Computed values

compound & symmetry & method & width of hyperbolic range [eV] & mean interband ε2 from 800 to 2500 nm \\
\hline
FeSc$_{6}$S$_{2}$ & P$\bar{6}$2m & r²SCAN & 0.00 & 33 \\
Ga$_{3}$Ir$_{2}$Sc$_{2}$Ge & Cm & r²SCAN & 0.00 & 28 \\
IrTe$_{5}$ & C2/m & r2SCAN+rVV10 & 0.00 & 43 \\
Ga$_{2}$RhY$_{8}$ & C2/m & r²SCAN & 0.00 & 36 \\